compound	functional	remark	undoped conductivity over relaxation time (best conducting, 300 K) [×10¹⁸ per Ω m s]	undoped conductivity over relaxation time (best conducting, 600 K) [×10¹⁸ per Ω m s]	undoped conductivity over relaxation time (best conducting, 900 K) [×10¹⁸ per Ω m s]	undoped conductivity over relaxation time (second, 300 K) [×10¹⁸ per Ω m s]	undoped conductivity over relaxation time (second, 600 K) [×10¹⁸ per Ω m s]	undoped conductivity over relaxation time (second, 900 K) [×10¹⁸ per Ω m s]
1T'-MoTe₂	r2SCAN + SOC	The undoped crystal's own electrons and holes change the coefficient by 10 μV/K or more up to 10²⁰ per cm³ at 300 K, up to 10²¹ at 600 K and up to 10²¹ at 900 K, and the second set's often at heavier doping and lower temperature too. Those values, of which some even have their sign reversed, hang on the overlap, and on giving electrons and holes the same relaxation time. r2SCAN can close a real gap. HSE06 gives these bands no gap	17	27	37	13	22	30